First-principles data

[PET-OMat-S (machine-learned potential)] HfTiZr8In2 (C2/m, no. 12): volume of the unit cell = 535.0 Å³, number of formula units Z = 2, volume per atom = 22.29 Å³
[r²SCAN] Ba8GeW16O51(TeO3)7 (Cm): cell volume V (208 atoms) = 3078 Å³
[PBEsol] CuP (Cmcm, no. 63): unit cell volume (8 atoms) = 116.7 Å³, volume per atom = 14.59 Å³
[r²SCAN] CePtGa2 (Cmcm): unit cell volume (16 atoms) = 309.0 Å³, volume per atom = 19.31 Å³
[PBEsol+D3(BJ)] Ga2SeS (R3m): unit cell volume (hexagonal axes) = 266.3 Å³, number of atoms in the cell = 12
[MACE-MPA-0 (machine-learned potential)] RbNa5As2 (Immm, no. 71): unit cell volume = 518.4 Å³, number of formula units Z = 2, volume per atom = 32.40 Å³
[r2SCANh] SrZn(CN2)2 (Ccce): conventional cell volume = 409.0 Å³, number of formula units Z = 4
[r2SCAN+rVV10] LaIBr2 (Cmcm, no. 63): unit cell volume (Z = 4) = 517.8 Å³, volume per atom = 32.36 Å³
[SevenNet-l3i5 (machine-learned potential)] ordered Sn0.5Ge0.5O2 (Cmmm, no. 65): unit cell volume = 133.8 Å³, number of atoms in the cell = 12
[rev-vdW-DF2] rhombohedral CrCl3 (R-3): unit cell volume (hexagonal axes) = 523.9 Å³, number of formula units Z = 6, volume per atom = 21.83 Å³
[PBE] Mg3O2Te (P-3m1, no. 164): unit-cell volume (6 atoms) = 88.31 Å³
[rigid-ion Morse (force field)] GeTiSn2O8 (R3m, no. 160): volume of the unit cell (hexagonal axes, 36 atoms) = 912.1 Å³